Formula & Symmetry & Method & Remark & Result \\
\hline
Al8Si15As9 & P3m1 & r2SCAN & - & net moment per formula unit 0.00 μB \\
KNiRhCl$_6$ & P-31m & PBEsol+SOC & another spin order may be lower & net magnetic moment 1.50 μB/formula unit \\
BaTiO$_3$ & Amm2 & r2SCAN & - & magnetic moment 0.00 μB/formula unit \\
Ti6Mn5Al & Immm & r2SCAN & - & net moment 4.81 μB/formula unit \\
BaCoTe3 & P21/c & r2SCAN & the magnetic order is undecided & net magnetic moment 1.0 μB/formula unit \\
Mg$_2$ZnCo$_2$O$_5$ & Imm2 & HSE06 & another spin order may be lower & total spin moment 6.0 μB per formula unit \\
MoAu3 & Fm-3m & PBE & not the ground state & total spin moment 1.19 μB per formula unit \\
PtBe$_4$Zn & F-43m & r2SCAN & - & magnetic moment 0.00 μB per formula unit \\
CaMn$_2$Se$_3$ & P-3m1 & PBE+D2 & not the ground state & net moment m per formula unit 9.80 μ_B \\
NiAg$_3$ & P4/nmm & MS2 & - & total spin moment per formula unit 0.56 μB \\
Na$_3$Sr$_2$NpO$_6$ & C2/m & r2SCAN & - & total magnetic moment 2.00 μB per formula unit \\
Ti$_8$Si & C2/m & r2SCAN & the magnetic order is undecided & magnetic moment 0.00 μB per formula unit \\
SrPbTi2O6 & P4/mmm & r2SCAN & - & net moment per formula unit 0.00 μB \\
K$_2$IrC$_2$ & P-3m1 & r²SCAN+rVV10 & - & net moment m per formula unit 0.00 μ_B \\
V$_4$CrRu$_3$ & Pmmm & r2SCAN & - & net magnetic moment 1.54 μB per formula unit \\
LiCdBSe3 & Cc & r2SCAN & - & magnetic moment per formula unit 0.00 μB \\
Sc8Cu2In & C2/m & r2SCAN & - & total magnetic moment 1.1 μB per formula unit \\
Fe$_2$SBr$_2$ & P-1 & r²SCAN+rVV10 & - & magnetic moment 0.00 μB per formula unit \\
Ta$_2$IrB$_2$ & P4/mbm & r2SCAN & - & total spin moment 0.00 μB/formula unit \\
Zr$_{15}$VSi$_{16}$ & Cm & r2SCAN & the magnetic order is undecided & total magnetic moment 0.35 μB/formula unit \\
tetragonal PdCs$_{2}$I$_{4}$Cl$_{2}$ & No. 139 & r2SCAN & - & net moment m per formula unit 0.00 μ_B \\
Rb$_2$ZrBr$_6$ & Fm-3m & r²SCAN+rVV10 & - & total spin moment per formula unit 0.00 μB \\
MnPd2Ga & Fm-3m & OFR2 & another spin order may be lower & net moment 4.20 μB/formula unit \\
L12 CoPt$_3$ & - & vdW-DF-cx+SOC & - & total magnetic moment 2.72 μB per formula unit \\
Zr11N12 & P-3m1 & r2SCAN & - & total spin moment 0.00 μB/formula unit \\
CoCu3 & Pmmm & PBEsol & another spin order may be lower & total magnetic moment 1.47 μB/formula unit \\
BiSc3Te2 & Immm & PBEsol & - & total spin moment 0.00 μB/formula unit \\
Li$_5$Sn & P6/mmm & r2SCAN & - & M$_{tot}$ 0.00 μB per formula unit \\
Al$_2$CS & I-42d & r²SCAN+rVV10 & - & net magnetic moment 0.00 μB per formula unit \\
RbBiSe$_2$ & R-3m & r²SCAN+rVV10 & - & net magnetic moment 0.00 μB per formula unit \\
Ba$_2$Mn$_3$FeAs$_4$ & P4$_2$/mcm & r2SCAN & - & total magnetic moment 0.00 μB/formula unit \\
CaC2-type BaO$_2$ & - & r²SCAN0 & - & magnetic moment 0.00 μB/formula unit \\